{"compound": "Bi2O5Sr2", "space_group": "P21/c, #14", "method": "r2SCAN", "elastic constant (C11) [GPa]": 109, "elastic constant (C12) [GPa]": 49.3, "elastic constant (C13) [GPa]": 18.3, "elastic constant (C22) [GPa]": 128, "elastic constant (C23) [GPa]": 53.7, "elastic constant (C33) [GPa]": 93.8}
{"compound": "CuLaSi", "space_group": "I41md, #109", "method": "r2SCAN", "elastic constant (C11) [GPa]": 136, "elastic constant (C12) [GPa]": 52.8, "elastic constant (C13) [GPa]": 63.1, "elastic constant (C33) [GPa]": 145, "elastic constant (C44) [GPa]": 42.7, "elastic constant (C66) [GPa]": 37.3}
{"compound": "PbPdO2", "space_group": "Imma", "method": "r2SCAN", "elastic constant (C11) [GPa]": 226, "elastic constant (C12) [GPa]": 75.9, "elastic constant (C13) [GPa]": 72.6, "elastic constant (C22) [GPa]": 141, "elastic constant (C23) [GPa]": 84.0, "elastic constant (C33) [GPa]": 92.4}
{"compound": "Y4GaSeS2", "space_group": "P2/m", "method": "r2SCAN", "elastic constant (C46) [GPa]": 23.5}